C14H18Ag2Cl4N2 in C2/m by r2SCAN+D3(BJ) => volume of the conventional unit cell (Z = 2) 884.6 Å³
Fe2O3 in Cc by r2SCAN+U => volume of the conventional unit cell (Z = 8) 428.0 Å³, volume per atom 10.70 Å³
YIr2In in Fm-3m by DFT (r2SCAN) => volume of the conventional unit cell 290.7 Å³, number of atoms in the cell 16
HgMg4SeTe4 in I-4 by hybrid DFT (HSE06) => cell volume 648.2 Å³, number of formula units Z 2, volume per atom 32.41 Å³